When HfK₄Pu₃S₈ (R3̄m) is calculated with r2SCAN+rVV10, the E_hull is 9 meV atom⁻¹, the cohesive energy is 4.79 eV per atom, the density of states at the Fermi level is 0.52 per eV per atom, the bare Sommerfeld coefficient is 19.7 mJ/(mol K²), the theoretical density is 5.35 g/cm^3 and the E_form (SOC) is -1.884 eV per atom.
When Al₄Au₈Y (I4/mmm) is calculated with DFT-r2SCAN, the E_hull is 19 meV atom⁻¹, the cohesive energy is 4.03 eV per atom, the density of states at the Fermi level is 0.36 per eV per atom, the bare Sommerfeld coefficient is 11.0 mJ/(mol K²), the theoretical density is 12.86 g/cm^3 and the E_form (SOC) is -0.523 eV per atom.
We ran PBEsol+DMFT on B2 AlRh (uniaxial strain ε = -1% along [110]) and found that its Sommerfeld coefficient γ is 1.206 mJ/(mol K²).
We ran DFT-r2SCAN on full-Heusler AuBiSr₂ and found that its lowest zone-center optical phonon frequency (negative if imaginary) is 37.85 cm^-1, its average linear thermal expansion coefficient at room temperature is 22.77 ppm/°C, its Grüneisen coefficient at a temperature of 300 K is 2.048, its heat capacity at room temperature under constant pressure is 102.64 J/(mol K) and its entropy at 298.15 K is 215.28 J/(mol K).
We ran DFT-r2SCAN on Al₃PRu₄ (Pmmm) and found that its E_hull is 10 meV atom⁻¹, its cohesive energy is 5.62 eV per atom, its density of states at the Fermi level is 0.44 per eV per atom, its bare Sommerfeld coefficient is 8.32 mJ/(mol K²) and its theoretical density is 8.30 g/cm^3.
When Ba2Ce(CO3)3F (P21/m) is calculated with r2SCAN+U, the S_vib(50 K) is 30 J/(mol K), the S_vib(100 K) is 107 J/(mol K), the S_vib(200 K) is 242 J/(mol K), the S_vib(298 K) is 339 J/(mol K), the S_vib(600 K) is 552 J/(mol K) and the S_vib(1000 K) is 734 J/(mol K).
When Ga₁₅Pt₆Sc₂ (Cmcm) (element: Sc) is calculated with a learned potential, harmonic, on a structure that the potential relaxed and DFT didn't, the upper edge divided by lower edge of the lowest-frequency gap in the phonon spectrum computed with a machine-learning force field (1 without a gap) is 1.06, the ZPE (MLIP) is 28.1 meV atom⁻¹, the vibrational entropy at 298 K from a machine-learning potential is 823 J/(mol K), the Sc phonon band center (MLIP) is 161 cm^-1 and the MLIP-predicted per-axis RMS thermal displacement of Sc atoms at 298 K is 0.095 angstrom.
When Ba₄CaCu₃O₉ (Pm3̄n) is calculated with DFT-r2SCAN, the E_hull is 15 meV atom⁻¹, the cohesive energy is 4.87 eV per atom, the density of states at the Fermi level is 0.25 per eV per atom, the bare Sommerfeld coefficient is 10.0 mJ/(mol K²) and the theoretical density is 5.87 g/cm^3.
When IrRh2Co2Pt3 (Fmmm) is calculated with PBEsol+DMFT, the Sommerfeld coefficient γ is 75.000 mJ/(mol K²).
When HfNb (P2₁/m) is calculated with DFT-r2SCAN, the E_hull is 72 meV atom⁻¹, the cohesive energy is 6.32 eV per atom, the density of states at the Fermi level is 1.30 per eV per atom, the bare Sommerfeld coefficient is 6.12 mJ/(mol K²), the theoretical density is 11.24 g/cm^3 and the E_form (SOC) is 0.069 eV per atom.
When AgAl₂Ir₂NiTi₂ (P4̄m2) is calculated with DFT-r2SCAN, the E_hull is 104 meV atom⁻¹, the cohesive energy is 5.48 eV per atom, the density of states at the Fermi level is 0.52 per eV per atom, the bare Sommerfeld coefficient is 9.76 mJ/(mol K²), the theoretical density is 10.11 g/cm^3 and the E_form (SOC) is -0.683 eV per atom.
When PtSnTe4 (P2/m) is calculated with r2SCAN+rVV10, the E_hull is 21 meV atom⁻¹, the cohesive energy is 3.56 eV per atom, the density of states at the Fermi level is 0.23 per eV per atom, the bare Sommerfeld coefficient is 3.30 mJ/(mol K²), the theoretical density is 8.06 g/cm^3 and the E_form (SOC) is -0.277 eV per atom.
When IrNiPtTa (I4̄m2) is calculated with PBEsol+DMFT, the Sommerfeld coefficient γ is 8.508 mJ/(mol K²).
When InPtRh₂ (I4/mmm) is calculated with DFT-r2SCAN, the E_hull is 71 meV atom⁻¹, the cohesive energy is 5.00 eV per atom, the density of states at the Fermi level is 0.96 per eV per atom, the bare Sommerfeld coefficient is 9.08 mJ/(mol K²), the theoretical density is 13.81 g/cm^3 and the E_form (SOC) is -0.258 eV per atom.
We ran r2SCAN, harmonic on HfZr5N4 (C2/m) and found that its upper edge divided by lower edge of the lowest-frequency gap in the r2SCAN phonon spectrum (set to 1 without a gap) is 1.67, its r2SCAN zero-point vibrational energy is 55.0 meV atom⁻¹ and its vibrational entropy S_vib at 298 K (r2SCAN) is 225 J/(mol K).
When WPt3 (I4/mmm) is calculated with DFT-r2SCAN, the E_hull is 54 meV atom⁻¹, the cohesive energy is 6.50 eV per atom, the density of states at the Fermi level is 0.67 per eV per atom, the bare Sommerfeld coefficient is 6.32 mJ/(mol K²), the theoretical density is 21.02 g/cm^3 and the E_form (SOC) is -0.224 eV per atom.